Simulation summary

Crystal  Space group  Theory  Result
Na4SnCl6  Cmcm, No. 63  DFT (r2SCAN)  electrons per atom (filled shells, Sn 5s) 2.0; band centre from the valence band top (filled shells, Sn 5s) -4.26 eV; electrons per atom (filled shells, Sn 5p) 1.2; electrons per atom (filled shells, Cl 3p) 5.7; band centre from the valence band top (filled shells, Cl 3p) -1.73 eV
SrCu2GaSi  Imm2, No. 44  DFT (r2SCAN)  electrons per atom (filled shells, Si 3p) 3.4; band centre from the Fermi level (filled shells, Si 3p) -2.98 eV
Rb3InSi5O12(OH)2  Cc  DFT (r2SCAN)  electrons per atom (filled shells, Rb 4p) 6.0; band centre from the valence band top (filled shells, Rb 4p) -8.39 eV; electrons per atom (filled shells, In 5s) 0.5; band centre from the valence band top (filled shells, In 5s) -4.99 eV; electrons per atom (filled shells, In 5p) 0.8; band centre from the valence band top (filled shells, In 5p) -3.26 eV
LaPdGa11  C2/m, No. 12  DFT (r2SCAN)  electrons per atom (filled shells, Ga 4s) 1.1; band centre from the Fermi level (filled shells, Ga 4s) -5.84 eV; electrons per atom (filled shells, Ga 4p) 1.9; band centre from the Fermi level (filled shells, Ga 4p) -4.21 eV
Ca2AgGa12  P4/nbm, No. 125  DFT (r2SCAN)  electrons per atom (filled shells, Ag 4d) 9.6; band centre from the Fermi level (filled shells, Ag 4d) -6.22 eV; electrons per atom (filled shells, Ga 4s) 1.1; band centre from the Fermi level (filled shells, Ga 4s) -6.66 eV; electrons per atom (filled shells, Ga 4p) 2.2; band centre from the Fermi level (filled shells, Ga 4p) -3.60 eV
YMnTe3  P2_1/m, No. 11  r2SCAN+rVV10  electrons per atom (filled shells, Y 4d) 2.0; electrons per atom (filled shells, Mn 3d) 5.4; band centre from the Fermi level (filled shells, Mn 3d) -3.50 eV; electrons per atom (filled shells, Te 5s) 1.8; band centre from the Fermi level (filled shells, Te 5s) -11.16 eV; electrons per atom (filled shells, Te 5p) 4.6
BaCoNiGe2  I-4m2, No. 119  DFT (r2SCAN)  electrons per atom (filled shells, Ba 5p) 6.0; band centre from the Fermi level (filled shells, Ba 5p) -13.67 eV; electrons per atom (filled shells, Co 3d) 7.9; band centre from the Fermi level (filled shells, Co 3d) -2.27 eV; electrons per atom (filled shells, Ni 3d) 8.9; band centre from the Fermi level (filled shells, Ni 3d) -2.13 eV
Ti6MnIn2  P-62m, No. 189  DFT (r2SCAN)  electrons per atom (filled shells, Ti 3d) 2.9; band centre from the Fermi level (filled shells, Ti 3d) -1.25 eV; electrons per atom (filled shells, Mn 3d) 5.8; band centre from the Fermi level (filled shells, Mn 3d) -2.48 eV; electrons per atom (filled shells, In 5s) 1.2; band centre from the Fermi level (filled shells, In 5s) -5.87 eV
Y2IrAgAl4  Amm2, No. 38  DFT (r2SCAN)  electrons per atom (filled shells, Al 3p) 2.3; band centre from the Fermi level (filled shells, Al 3p) -2.90 eV
Zr6IrZn3  P2_1/m, No. 11  DFT (r2SCAN)  electrons per atom (filled shells, Zr 4d) 3.3; band centre from the Fermi level (filled shells, Zr 4d) -1.76 eV; electrons per atom (filled shells, Ir 5d) 7.9; band centre from the Fermi level (filled shells, Ir 5d) -3.50 eV; electrons per atom (filled shells, Zn 3d) 9.9; band centre from the Fermi level (filled shells, Zn 3d) -7.20 eV
C6H10N3O6PZn  P-1  r2SCAN+rVV10  electrons per atom (filled shells, O 2p) 5.0; band centre from the valence band top (filled shells, O 2p) -3.07 eV; electrons per atom (filled shells, N 2p) 3.8; band centre from the valence band top (filled shells, N 2p) -5.97 eV; electrons per atom (filled shells, H 1s) 0.6; band centre from the valence band top (filled shells, H 1s) -6.61 eV
La8CoNiIr2  Cmmm, No. 65  DFT (r2SCAN)  electrons per atom (filled shells, Ni 3d) 8.8; band centre from the Fermi level (filled shells, Ni 3d) -2.30 eV; electrons per atom (filled shells, Ir 5d) 7.9; band centre from the Fermi level (filled shells, Ir 5d) -3.02 eV
Sc2Rh3O8  C2/m, No. 12  DFT (r2SCAN)  electrons per atom (filled shells, Sc 3d) 1.1; band centre from the Fermi level (filled shells, Sc 3d) -4.28 eV; electrons per atom (filled shells, Rh 4d) 7.2; band centre from the Fermi level (filled shells, Rh 4d) -2.86 eV; electrons per atom (filled shells, O 2p) 4.9; band centre from the Fermi level (filled shells, O 2p) -4.39 eV
Eu2MnH6  Fm-3m, No. 225  DFT (r2SCAN)  electrons per atom (filled shells, Eu 5d) 1.5; band centre from the valence band top (filled shells, Eu 5d) -4.25 eV; electrons per atom (filled shells, Eu 4f) 6.8; band centre from the valence band top (filled shells, Eu 4f) -0.18 eV; electrons per atom (filled shells, Mn 3d) 6.0; band centre from the valence band top (filled shells, Mn 3d) -1.85 eV
Y3PdGa3Ge2  P-62m, No. 189  DFT (r2SCAN)  electrons per atom (filled shells, Y 4d) 2.1; band centre from the Fermi level (filled shells, Y 4d) -2.80 eV; electrons per atom (filled shells, Pd 4d) 9.2; band centre from the Fermi level (filled shells, Pd 4d) -4.01 eV; electrons per atom (filled shells, Ga 4s) 1.1; band centre from the Fermi level (filled shells, Ga 4s) -6.88 eV
NaAc2MnO6  P2_1/c, No. 14  r2SCAN+U  electrons per atom (filled shells, O 2p) 4.8; band centre from the Fermi level (filled shells, O 2p) -1.78 eV